Ca3 I8 K2 [C2/m, monoclinic]
functional: r2SCAN+rVV10
total magnetic moment per formula unit: 0.00 μB

Ge2 La1 Pt2 [P2_1/c, monoclinic]
functional: r2SCAN
total magnetic moment per formula unit: 0.00 μB

1T-chromium ditelluride [P-3m1, trigonal]
functional: LDA (VWN)
total magnetic moment per formula unit: 2.43 μB

Ga3 P1 Te3 [Cm, monoclinic]
functional: HSEsol
total magnetic moment per formula unit: 0.00 μB

Hg1 Mg4 S5 [R3m, rhombohedral]
functional: r2SCAN+rVV10
total magnetic moment per formula unit: 0.00 μB

TaSn [Pmma]
functional: r2SCAN
total magnetic moment per formula unit: 0.00 μB

H5 Os1 Pu1 [Cmcm, orthorhombic]
functional: r2SCAN
total magnetic moment per formula unit: 0.00 μB

Bi5 Hf1 Sr3 [P6_3/mcm, hexagonal]
functional: r2SCAN+rVV10
total magnetic moment per formula unit: 0.00 μB

Dion–Jacobson layered perovskite CsSr2Nb3O10
functional: r2SCAN
total magnetic moment per formula unit: 0.00 μB

Cl9 Cr2 Cs3 [R3m, rhombohedral]
functional: r2SCAN
total magnetic moment per formula unit: 0.00 μB

Al1 Cl6 Mo1 [P2/c, monoclinic]
functional: r2SCAN+rVV10
total magnetic moment per formula unit: 0.00 μB

orthorhombic technetium hexafluoride
functional: r2SCAN+rVV10
total magnetic moment per formula unit: 1.00 μB